Simulation summary

crystal	space group	theory	result
BaMgZn2Al2	P-3m1	r2SCAN	unscreened Drude plasma frequency ħω_p 4.41 eV; smallest principal value of unscreened ħω_p 3.77 eV; energy of the lowest-lying plasmon 10.81 eV; solar absorptance of an opaque sample 39 %; T_lum (film thickness 10 nm) 14 %; hyperbolic bandwidth 0.00 eV
LaIn6Bi	Cmmm	r2SCAN	unscreened Drude plasma frequency ħω_p 5.55 eV; smallest principal value of unscreened ħω_p 5.30 eV; energy of the lowest-lying plasmon 11.46 eV; plasmonic quality factor −ε1/ε2 at 633 nm 1.1; solar absorptance of an opaque sample 22 %; T_lum (film thickness 10 nm) 18 %
NiCoS4	P2/m	r2SCAN+rVV10	unscreened Drude plasma frequency ħω_p 3.56 eV; smallest principal value of unscreened ħω_p 2.80 eV; energy of the lowest-lying plasmon 22.78 eV; solar absorptance of an opaque sample 46 %; T_lum (film thickness 10 nm) 23 %; hyperbolic bandwidth 0.00 eV
Ti4Rh4Pt5	I4/m	r2SCAN	unscreened Drude plasma frequency ħω_p 2.87 eV; smallest principal value of unscreened ħω_p 2.74 eV; energy of the lowest-lying plasmon 11.64 eV; solar absorptance of an opaque sample 38 %; T_lum (film thickness 10 nm) 12 %; hyperbolic bandwidth 0.00 eV
TiCrB4	Immm	r2SCAN	unscreened Drude plasma frequency ħω_p 3.91 eV; smallest principal value of unscreened ħω_p 3.66 eV; energy of the lowest-lying plasmon 23.56 eV; plasmonic quality factor −ε1/ε2 at 633 nm 0.05; solar absorptance of an opaque sample 43 %; T_lum (film thickness 10 nm) 24 %
Ca2Zn15Ga2	R-3m	r2SCAN	unscreened Drude plasma frequency ħω_p 4.58 eV; energy of the lowest-lying plasmon 12.04 eV; plasmonic quality factor −ε1/ε2 at 633 nm 0.26; solar absorptance of an opaque sample 28 %; T_lum (film thickness 10 nm) 10 %; hyperbolic bandwidth 0.00 eV
CaPd7	Fm-3m	r2SCAN	unscreened Drude plasma frequency ħω_p 4.86 eV; energy of the lowest-lying plasmon 8.66 eV; plasmonic quality factor −ε1/ε2 at 633 nm 0.54; solar absorptance of an opaque sample 31 %; T_lum (film thickness 10 nm) 29 %; average interband contribution to Im(ε) in the 800–2500 nm range 47
Mg2NbPt3	P4/mmm	r2SCAN	unscreened Drude plasma frequency ħω_p 5.92 eV; smallest principal value of unscreened ħω_p 5.84 eV; energy of the lowest-lying plasmon 16.19 eV; plasmonic quality factor −ε1/ε2 at 633 nm 0.57; solar absorptance of an opaque sample 34 %; T_lum (film thickness 10 nm) 26 %
Ir4Al	I4/m	r2SCAN	unscreened Drude plasma frequency ħω_p 4.00 eV; smallest principal value of unscreened ħω_p 3.69 eV; energy of the lowest-lying plasmon 15.76 eV; plasmonic quality factor −ε1/ε2 at 633 nm 0.11; solar absorptance of an opaque sample 33 %; T_lum (film thickness 10 nm) 9 %
BaMg2Au3	Cmcm	r2SCAN	unscreened Drude plasma frequency ħω_p 3.62 eV; smallest principal value of unscreened ħω_p 3.26 eV; energy of the lowest-lying plasmon 8.16 eV; plasmonic quality factor −ε1/ε2 at 633 nm 0.67; solar absorptance of an opaque sample 34 %; T_lum (film thickness 10 nm) 33 %
Zr3IrPd	Cmcm	r2SCAN	unscreened Drude plasma frequency ħω_p 2.98 eV; smallest principal value of unscreened ħω_p 2.80 eV; energy of the lowest-lying plasmon 12.28 eV; plasmonic quality factor −ε1/ε2 at 633 nm 0.36; solar absorptance of an opaque sample 39 %; T_lum (film thickness 10 nm) 25 %
scandium monoselenide	P63/mmc	r2SCAN	unscreened Drude plasma frequency ħω_p 2.53 eV; smallest principal value of unscreened ħω_p 1.78 eV; energy of the lowest-lying plasmon 2.56 eV; transparency bandwidth above the plasmon resonance 0.00 eV; plasmonic quality factor −ε1/ε2 at 633 nm 1.1; solar absorptance of an opaque sample 42 %
EuMgPd	Pnma	r2SCAN	unscreened Drude plasma frequency ħω_p 3.52 eV; smallest principal value of unscreened ħω_p 3.00 eV; energy of the lowest-lying plasmon 9.91 eV; plasmonic quality factor −ε1/ε2 at 633 nm 0.51; solar absorptance of an opaque sample 38 %; T_lum (film thickness 10 nm) 35 %
Nb4WGe3	I4/mcm	r2SCAN	unscreened Drude plasma frequency ħω_p 3.33 eV; smallest principal value of unscreened ħω_p 3.08 eV; energy of the lowest-lying plasmon 20.77 eV; solar absorptance of an opaque sample 43 %; T_lum (film thickness 10 nm) 19 %; hyperbolic bandwidth 0.00 eV
Ba7Sb3O2	I4/mmm	r2SCAN+rVV10	unscreened Drude plasma frequency ħω_p 1.84 eV; smallest principal value of unscreened ħω_p 1.26 eV; energy of the lowest-lying plasmon 1.03 eV; transparency bandwidth above the plasmon resonance 0.00 eV; solar absorptance of an opaque sample 71 %; T_lum (film thickness 10 nm) 53 %
TiPd6Al	P4/mmm	r2SCAN	unscreened Drude plasma frequency ħω_p 3.41 eV; smallest principal value of unscreened ħω_p 2.96 eV; energy of the lowest-lying plasmon 20.57 eV; solar absorptance of an opaque sample 38 %; T_lum (film thickness 10 nm) 11 %; hyperbolic bandwidth 0.00 eV